Formula & Space group & Functional & Remark & Result \\
\hline
LuHfTaO$_6$ & #102 & DFT (PBEsol) & - & unit cell volume (18 atoms) 226.5 Å³ \\
InAl7N5AsP2 & Pm & HSEsol & - & unit cell volume (Z = 1) 227.3 Å³ \\
LiBaN & #62 & DFT (r2SCAN) & - & unit cell volume 222.7 Å³; number of atoms in the cell 12 \\
LiAgF$_2$ & #123 & SevenNet-0 (machine-learned potential) & - & unit cell volume (Z = 1) 49.90 Å³ \\
VZrCN & #109 & SevenNet-l3i5 (machine-learned potential) & - & unit cell volume (Z = 4) 174.5 Å³ \\
Y$_4$AsSb$_2$Se & #10 & DFT (PBEsol) & - & unit cell volume 207.7 Å³; number of atoms in the cell 8; volume per atom 25.96 Å³ \\
Cs$_2$MnSnTe$_4$ & #70 & DFT (PBE) & - & unit cell volume (64 atoms) 2826 Å³ \\
FePdSb$_6$ & #12 & DFT (r2SCAN) & - & unit cell volume 790.1 Å³; number of atoms in the cell 32 \\
MgHg$_3$Te$_4$ & #156 & hybrid DFT (HSE06) & - & unit cell volume 279.8 Å³; number of formula units Z 1 \\
TaTc & #221 & r2SCAN+rVV10 & - & unit cell volume (Z = 1) 31.64 Å³ \\
CaPdSn & P21/c & DFT (r2SCAN) & - & unit cell volume 292.7 Å³; number of atoms in the cell 12; volume per atom 24.39 Å³ \\
Mn$_4$CoNi$_3$ & #42 & DFT (r2SCAN) & not the ground state; doubtful & unit cell volume (32 atoms) 328.4 Å³; volume per atom 10.26 Å³ \\
monoclinic Eu$_2$SiO$_4$ & - & PBE+U & - & unit cell volume (Z = 4) 406.0 Å³ \\
In$_4$Sn$_2$RuSi$_2$O$_9$ & #139 & r2SCANh & - & unit cell volume (Z = 2) 487.1 Å³; volume per atom 13.53 Å³ \\
Ti8AgPdZn2 & I4/mmm & PET-OMat-S (machine-learned potential) & - & unit cell volume 396.9 Å³; number of formula units Z 2 \\
RuNbO$_4$ & #65 & DFT (PBE) & - & unit cell volume (Z = 2) 138.0 Å³ \\
HfTaNb$_2$Si$_8$ & #44 & MACE-MPA-0 (machine-learned potential) & - & unit cell volume 363.9 Å³; number of formula units Z 2 \\
MnCo$_5$GeSi & #59 & DFT (r2SCAN) & - & unit cell volume 178.7 Å³; number of formula units Z 2 \\
NiGe(BO$_3$)$_2$ & #148 & hybrid DFT (HSE06) & - & unit cell volume (hexagonal axes, Z = 3) 257.1 Å³ \\
Ni$_2$Ir & #139 & DFT (r2SCAN) & - & unit cell volume (6 atoms) 72.18 Å³; volume per atom 12.03 Å³ \\
U$_5$AlC$_3$ & #166 & DFT (r2SCAN) & - & unit cell volume (hexagonal axes) 819.2 Å³; number of atoms in the cell 54 \\
cubic LaAlO$_3$ & #221 & LAK & - & unit cell volume (5 atoms) 55.40 Å³ \\
Y$_2$Cu$_4$Sb$_5$ & #139 & PET-OMAD-S (machine-learned potential) & - & unit cell volume (22 atoms) 456.5 Å³ \\
CsFeO$_2$ & #62 & hybrid DFT (HSE06) & - & unit cell volume 301.1 Å³; number of atoms in the cell 16 \\